Calculated properties

Ta2NbCoWMo4 (space group Cm, no. 8)
functional: MACE-MPA-0 (machine-learned potential)
unit cell volume (Z = 2): 288.7 Å³